pyrite-type MgSe2 in Pa-3, point defect V_Se by r2SCAN with HSE06 band edges => zero phonon line (hole capture at charge -1) 2.11 eV, relaxation energy (hole capture at charge -1) 0.91 eV, mean phonon energy (hole capture at charge -1) 20 meV, lower bound on the Huang Rhys factor (hole capture at charge -1) 46.7, classical barrier to nonradiative capture (hole capture at charge -1) 0.39 eV, emission peak if radiative (hole capture at charge -1) 1.19 eV
ZrO2 in P42/nmc, point defect W_Zr by DD-RSH-CAM => zero phonon line (hole capture at charge +1) 3.66 eV, relaxation energy (hole capture at charge +1) 1.23 eV, mean phonon energy (hole capture at charge +1) 77 meV, lower bound on the Huang Rhys factor (hole capture at charge +1) 16.0
Ga4Sb3As in P-43m, point defect V_Ga by r2SCAN+rVV10 with HSE06 band edges (remark: further charges may be stable) => zero phonon line (electron capture at charge -1) 0.26 eV, relaxation energy (electron capture at charge -1) 0.17 eV, mean phonon energy (electron capture at charge -1) 15 meV, lower bound on the Huang Rhys factor (electron capture at charge -1) 11.0, classical barrier to nonradiative capture (electron capture at charge -1) 0.01 eV
SrAl4O7 in C2/c, point defect N_O, site 8f at 0.19 0.45 0.1 by r2SCAN with HSE06 band edges => zero phonon line (electron capture at charge 0) 3.33 eV, relaxation energy (electron capture at charge 0) 1.49 eV, mean phonon energy (electron capture at charge 0) 72 meV, classical barrier to nonradiative capture (electron capture at charge 0) 0.57 eV, emission peak if radiative (electron capture at charge 0) 1.85 eV, emission width at 300 K (electron capture at charge 0) 0.82 eV
Li3BO3 in P21/c, Li vacancy, site 4e at 0.22 0.02 0.89 by r2SCAN with HSE06 band edges (remark: further charges may be stable) => zero phonon line (electron capture at charge 0) 5.52 eV, relaxation energy (electron capture at charge 0) 1.40 eV, mean phonon energy (electron capture at charge 0) 95 meV, lower bound on the Huang Rhys factor (electron capture at charge 0) 14.8, classical barrier to nonradiative capture (electron capture at charge 0) 3.03 eV, emission peak if radiative (electron capture at charge 0) 4.12 eV
BiScS3 in P21/m, point defect V_S, site 2e at 0.73 0.25 0.97 by r2SCAN+rVV10 with HSE06 band edges (remark: further charges may be stable) => zero phonon line (electron capture at charge +2) 1.02 eV, relaxation energy (electron capture at charge +2) 0.40 eV, mean phonon energy (electron capture at charge +2) 21 meV, lower bound on the Huang Rhys factor (electron capture at charge +2) 18.4, classical barrier to nonradiative capture (electron capture at charge +2) 0.25 eV, emission peak if radiative (electron capture at charge +2) 0.63 eV
Ba2DySbO6 in Fm-3m, F on O's site by r2SCAN with HSE06 band edges => zero phonon line (hole capture at charge -1) 3.81 eV, relaxation energy (hole capture at charge -1) 1.52 eV, mean phonon energy (hole capture at charge -1) 55 meV, lower bound on the Huang Rhys factor (hole capture at charge -1) 27.7, emission peak if radiative (hole capture at charge -1) 2.29 eV
NaBH4 in P42/nmc, point defect H_i by r2SCAN with HSE06 band edges => zero phonon line (hole capture at charge -1) 4.02 eV, relaxation energy (hole capture at charge -1) 1.94 eV, emission peak if radiative (hole capture at charge -1) 2.08 eV, emission width at 300 K (hole capture at charge -1) 0.87 eV
Ta4Co5As5 in I-4, point defect Si_As, site 8g at 0.09 0.21 0.75 by r2SCAN with HSE06 band edges (remark: further charges may be stable) => zero phonon line (electron capture at charge 0) 0.97 eV, relaxation energy (electron capture at charge 0) 0.28 eV, mean phonon energy (electron capture at charge 0) 30 meV, lower bound on the Huang Rhys factor (electron capture at charge 0) 9.4, classical barrier to nonradiative capture (electron capture at charge 0) 0.42 eV, emission peak if radiative (electron capture at charge 0) 0.69 eV
rhombohedral LiNbO3 in R3c, point defect Co_Li by DFT-HSE06 (remark: further charges may be stable) => zero phonon line (electron capture at charge +3) 4.11 eV, relaxation energy (electron capture at charge +3) 0.76 eV, mean phonon energy (electron capture at charge +3) 78 meV, lower bound on the Huang Rhys factor (electron capture at charge +3) 9.7, classical barrier to nonradiative capture (electron capture at charge +3) 3.67 eV, emission peak if radiative (electron capture at charge +3) 3.35 eV
Y2OS2 in P21/c, point defect N_S, site 4e at 0.42 0.22 0.47 by r2SCAN with HSE06 band edges => zero phonon line (electron capture at charge 0) 2.42 eV, relaxation energy (electron capture at charge 0) 1.04 eV, mean phonon energy (electron capture at charge 0) 28 meV, lower bound on the Huang Rhys factor (electron capture at charge 0) 36.9, classical barrier to nonradiative capture (electron capture at charge 0) 0.46 eV, emission peak if radiative (electron capture at charge 0) 1.38 eV
BaIn2O4 in P21/m, point defect N_O, site 2e at 0.15 0.25 0.07 by r2SCAN with HSE06 band edges (remark: further charges may be stable) => zero phonon line (electron capture at charge 0) 1.90 eV, relaxation energy (electron capture at charge 0) 0.85 eV, mean phonon energy (electron capture at charge 0) 51 meV, lower bound on the Huang Rhys factor (electron capture at charge 0) 16.5, classical barrier to nonradiative capture (electron capture at charge 0) 0.32 eV, emission peak if radiative (electron capture at charge 0) 1.04 eV
MgZn2(AsO4)2 in P21/c, point defect Li_Zn by r2SCAN with HSE06 band edges (remark: further charges may be stable) => zero phonon line (electron capture at charge 0) 3.36 eV, relaxation energy (electron capture at charge 0) 1.31 eV, mean phonon energy (electron capture at charge 0) 62 meV, lower bound on the Huang Rhys factor (electron capture at charge 0) 21.0, classical barrier to nonradiative capture (electron capture at charge 0) 0.81 eV, emission peak if radiative (electron capture at charge 0) 2.05 eV
BaLa2In2O7 in P42/mnm, Mg on La's site by r2SCAN with HSE06 band edges (remark: further charges may be stable) => zero phonon line (electron capture at charge 0) 3.43 eV, relaxation energy (electron capture at charge 0) 1.12 eV, mean phonon energy (electron capture at charge 0) 44 meV, lower bound on the Huang Rhys factor (electron capture at charge 0) 25.3, classical barrier to nonradiative capture (electron capture at charge 0) 1.20 eV, emission peak if radiative (electron capture at charge 0) 2.31 eV
Hg3Se2Cl2 in I213, Se vacancy by r2SCAN+rVV10 with HSE06 band edges (remark: further charges may be stable) => zero phonon line (hole capture at charge -2) 2.42 eV, relaxation energy (hole capture at charge -2) 0.54 eV, mean phonon energy (hole capture at charge -2) 14 meV, classical barrier to nonradiative capture (hole capture at charge -2) 1.66 eV, emission peak if radiative (hole capture at charge -2) 1.89 eV, emission width at 300 K (hole capture at charge -2) 0.40 eV
InAl4Sb5 in Imm2, point defect Sb_Al, site 4d at 0 0.2 0.0 by r2SCAN+rVV10 with HSE06 band edges (remark: further charges may be stable) => zero phonon line (electron capture at charge +1) 0.88 eV, relaxation energy (electron capture at charge +1) 0.10 eV, mean phonon energy (electron capture at charge +1) 25 meV, lower bound on the Huang Rhys factor (electron capture at charge +1) 4.1, classical barrier to nonradiative capture (electron capture at charge +1) 1.51 eV, emission peak if radiative (electron capture at charge +1) 0.78 eV